DFT results

According to r2SCAN, ZrTi2Fe9 (space group R-3m, #166) has a N_4d(E_F) of Zr in states/(eV·Zr atom) of 0.35, a N_3d(E_F) of Ti in states/(eV·Ti atom) of 0.41 and a N_3d(E_F) of Fe in states/(eV·Fe atom) of 0.26.
According to r2SCAN, FePd4Ag (space group Pmmm, #47) has an electric field gradient V_zz at Fe of -1.06 ×10²¹ V/m², an electric field gradient asymmetry η at the iron nucleus of 0.35, an electric field gradient V_zz at Ag of 0.81 ×10²¹ V/m² and an electric field gradient asymmetry η at the silver nucleus of 0.42.
According to HSE06 + spin-orbit coupling, holes in the valence band of Li4Ta3NbO12 (space group R3, #146) has a highest power factor normalised by the relaxation time at 300 K of 17 ×10¹⁰ W/(m K² s), a highest power factor normalised by the relaxation time at 600 K of 29 ×10¹⁰ W/(m K² s) and a highest power factor normalised by the relaxation time at 900 K of 32 ×10¹⁰ W/(m K² s).
According to r2SCAN, Sr3MgIn (space group Cmcm) has an interband part of Im ε(ω) at a photon energy of 3 eV of 4.9 and an interband part of Im ε(ω) at a photon energy of 5 eV of 1.7.